Simulation summary

HSE06 hybrid DFT run on NaCeP₂Se₆ (P2₁/c) finished: volume of the unit cell = 1062 Å³, number of atoms in the cell = 40
HSE06+D3 run on Y₂C electride (R-3m) finished: unit-cell volume (hexagonal axes, Z = 3) = 198.0 Å³